First-principles data

DFT-LDA gives NaIrS2 [P-3m1] a unit-cell volume of 69.43 Å³ and a number of formula units Z of 1.
MACE-MPA-0 (machine-learned potential) gives ordered SrGa1.5Al0.5 [P-6m2] a unit-cell volume (6 atoms) of 158.2 Å³.
HISS predicts that Au3Cu5 [Cmmm] has a unit-cell volume of 225.9 Å³ and a number of formula units Z of 2.
DFT (PBEsol) gives Hf3Cr2C4N [R3m] (remark: doubtful) a unit-cell volume (hexagonal axes, 30 atoms) of 318.2 Å³.
PET-OMAD-S (machine-learned potential) predicts that Sc2InYN4 [R-3m] has a unit-cell volume (hexagonal axes, Z = 3) of 294.3 Å³.
DFT (PBEsol) predicts that HfZr3O8 [I-42m] has a unit-cell volume of 264.5 Å³, a number of formula units Z of 2 and a volume per atom of 11.02 Å³.
r2SCAN meta-GGA predicts that HfNi2Si2 [I4/mmm] has a unit-cell volume (10 atoms) of 133.1 Å³ and a volume per atom of 13.31 Å³.
MACE-MPA-0 (machine-learned potential) predicts that In2Al8P5As5 [Cm] has a unit-cell volume (40 atoms) of 919.1 Å³.
rev-vdW-DF2 gives YSc2N3 [I4/mmm] a unit-cell volume of 151.0 Å³ and a number of atoms in the cell of 12.
r2SCAN meta-GGA gives HgZn2Te3 [Imm2] a unit-cell volume (12 atoms) of 367.9 Å³.
r2SCAN meta-GGA gives TaBeB [P63/mmc] a unit-cell volume of 59.22 Å³, a number of atoms in the cell of 6 and a volume per atom of 9.870 Å³.
PET-OMAD-S (machine-learned potential) gives In2GaAs2Sb [C2/m] a unit-cell volume (Z = 2) of 273.6 Å³.
DFT (PBE) gives Ni8Ga [I4/mmm] a unit-cell volume (Z = 2) of 200.5 Å³.
r2SCAN meta-GGA gives Cu2CdSiS4 [C2] a unit-cell volume of 307.1 Å³ and a number of formula units Z of 2.
MACE-MPA-0 (machine-learned potential) gives BaSrZrSnO6 [F-43m] a unit-cell volume of 585.4 Å³ and a number of formula units Z of 4.
SevenNet-0 (machine-learned potential) predicts that CdBiS2Cl [Pnma] has a unit-cell volume of 500.9 Å³ and a number of atoms in the cell of 20.
HSEsol gives LaPdIn2Si [Imm2] a unit-cell volume of 214.3 Å³ and a number of atoms in the cell of 10.
r2SCAN meta-GGA predicts that ZnIn3 [R-3m] has a unit-cell volume (hexagonal axes, 12 atoms) of 286.1 Å³.
SevenNet-0 (machine-learned potential) predicts that Ba4MgIn [P4/mmm] has a unit-cell volume of 289.8 Å³, a number of atoms in the cell of 6 and a volume per atom of 48.29 Å³.
revTPSS gives Mo2RuNi [Pmmm] a unit-cell volume (4 atoms) of 54.84 Å³.
DFT (PBEsol) predicts that ordered Zr0.5Ti0.5O2 [Cmmm] has a unit-cell volume of 138.4 Å³ and a number of atoms in the cell of 12.
r²SCAN+rVV10 predicts that PbAuInO5 [Pna21] has a unit-cell volume of 385.9 Å³, a number of atoms in the cell of 32 and a volume per atom of 12.06 Å³.
AM05 gives NaRhS2 [P-3m1] a unit-cell volume (4 atoms) of 70.93 Å³ and a volume per atom of 17.73 Å³.
r²SCAN+U predicts that Al3CrO6 [Cm] has a unit-cell volume of 194.4 Å³ and a number of formula units Z of 2.
HSE06 hybrid DFT gives In2ThF6 [P1] a unit-cell volume (9 atoms) of 177.5 Å³ and a volume per atom of 19.72 Å³.
r2SCAN meta-GGA predicts that Zr3Nb2Ir3 [P63/mcm] has a unit-cell volume (16 atoms) of 294.9 Å³.
rev-vdW-DF2 gives GeH2 [P43212] a unit-cell volume of 153.4 Å³, a number of atoms in the cell of 12 and a volume per atom of 12.78 Å³.
r2SCAN meta-GGA gives La2Pd3InSi4 [P-4m2] a unit-cell volume (10 atoms) of 191.8 Å³.
PET-MAD-S 1.6+D3(BJ) (machine-learned potential) gives Hf3S5Se [Cm] a unit-cell volume (Z = 2) of 412.5 Å³ and a volume per atom of 22.92 Å³.
r²SCAN+rVV10 predicts that Ag4SnSe4 [Cmcm] has a unit-cell volume (36 atoms) of 905.4 Å³ and a volume per atom of 25.15 Å³.
PET-MAD-S 1.6 (machine-learned potential) gives ScBiTe [P4/nmm] a unit-cell volume of 164.4 Å³, a number of formula units Z of 2 and a volume per atom of 27.40 Å³.
PET-MAD-S 1.6+D3(BJ) (machine-learned potential) predicts that HfTiS3Se [Cm] has a unit-cell volume of 255.0 Å³, a number of formula units Z of 2 and a volume per atom of 21.25 Å³.